{"compound": "In5AsSb4", "space_group": "Imm2", "method": "r²SCAN", "unit cell volume [Å³]": 676.0, "number of formula units Z": 2}
{"compound": "Hf2Zr4RuSn2", "space_group": "Amm2", "method": "HSE06", "unit cell volume (Z = 2) [Å³]": 387.4, "volume per atom [Å³]": 21.52}
{"compound": "TiPtZn₂", "space_group": "Fm3̄m", "method": "PBEsol", "unit cell volume [Å³]": 225.1, "number of formula units Z": 4}
{"compound": "Ba₂Ag₂PbBi₂Te₄", "space_group": "P3̄m1", "method": "r²SCAN+rVV10", "unit cell volume [Å³]": 395.6, "number of formula units Z": 1}